Calculated properties

## NaCl-type BiEr, hole carriers
HSE06 results
Seebeck coefficient (1e+18 cm⁻³ doping, 900 K): -14 μV/K
Seebeck coefficient (1e+19 cm⁻³ doping, 900 K): -14 μV/K
Seebeck coefficient (1e+20 cm⁻³ doping, 900 K): -12 μV/K
Seebeck coefficient (1e+21 cm⁻³ doping, 900 K): 14 μV/K

## Zn4OF6 (P42/nmc), electrons
HSE06 + SOC results
Seebeck coefficient (1e+18 cm⁻³ doping, 900 K): -521 μV/K
Seebeck coefficient (1e+19 cm⁻³ doping, 900 K): -325 μV/K
Seebeck coefficient (1e+20 cm⁻³ doping, 900 K): -145 μV/K

## MgMoO₆Te (P2₁2₁2, No. 18), hole carriers
HSE06 + SOC results
Seebeck coefficient (1e+18 cm⁻³ doping, 900 K): 849 μV/K
Seebeck coefficient (1e+19 cm⁻³ doping, 900 K): 651 μV/K
Seebeck coefficient (1e+20 cm⁻³ doping, 900 K): 452 μV/K
Seebeck coefficient (1e+21 cm⁻³ doping, 900 K): 252 μV/K

## TcO3F (P21/c), electrons
HSE06 + SOC results
Seebeck coefficient (1e+18 cm⁻³ doping, 900 K): -815 μV/K
Seebeck coefficient (1e+19 cm⁻³ doping, 900 K): -617 μV/K
Seebeck coefficient (1e+20 cm⁻³ doping, 900 K): -418 μV/K
Seebeck coefficient (1e+21 cm⁻³ doping, 900 K): -220 μV/K

## GeNiTi (Pnma, No. 62), negative charge carriers (e⁻)
r²SCAN + SOC results
remark: The undoped crystal's own electrons and holes change the coefficient by 10 μV/K or more up to 10²⁰ per cm³ at 300 K, up to 10²¹ at 600 K and up to 10²¹ at 900 K, and the second set's often at heavier doping and lower temperature too. Those values hang on the overlap, and on giving electrons and holes the same relaxation time. HSE06 gives these bands no gap
Seebeck coefficient (1e+18 cm⁻³ doping, 900 K): -34 μV/K
Seebeck coefficient (1e+19 cm⁻³ doping, 900 K): -35 μV/K
Seebeck coefficient (1e+20 cm⁻³ doping, 900 K): -39 μV/K
Seebeck coefficient (1e+21 cm⁻³ doping, 900 K): -68 μV/K

## Ca₂O₃Zn (Immm, No. 71), negative charge carriers (e⁻)
r²SCAN + SOC results
Seebeck coefficient (1e+18 cm⁻³ doping, 900 K): -516 μV/K
Seebeck coefficient (1e+19 cm⁻³ doping, 900 K): -320 μV/K
Seebeck coefficient (1e+20 cm⁻³ doping, 900 K): -142 μV/K

## GeO₅Sc₂ (C2/c, No. 15), negative charge carriers (e⁻)
HSE06 + SOC results
Seebeck coefficient (1e+18 cm⁻³ doping, 900 K): -604 μV/K
Seebeck coefficient (1e+19 cm⁻³ doping, 900 K): -407 μV/K
Seebeck coefficient (1e+20 cm⁻³ doping, 900 K): -219 μV/K
Seebeck coefficient (1e+21 cm⁻³ doping, 900 K): -81 μV/K